compound, space group, case, functional, remark, m_h* (harmonic average over directions) [mₑ]
ordered Mg0.25Zn0.75O, No. 38, -, LDA, -, 0.621
ordered Sc0.5In0.5N, No. 166, shear strain of +3.6% between the [0001] and [1-100] directions, PBEsol, doubtful, 0.401
Ge2PBr, -, "sheet, +1.2% uniaxial strain along a shortest lattice vector", LDA, -, 0.391
α-Hg2MoO4, C2/c, -, r²SCAN+rVV10, -, 0.558
tetragonal perovskite lead titanate, -, at p = 5 GPa, GLLB-SC, -, 0.501
In2AlN3 (indium aluminum nitride), No. 44, using the Ga2AlN3 cell parameters, LDA, doubtful, 0.499
ordered In0.5Al0.5N, No. 26, using the GaAlN2 cell parameters, PBE, -, 0.789
cubic cadmium fluoride, -, "(001) plane strained biaxially by +2.4%, remaining dimensions unchanged", r2SCAN, doubtful, 2.677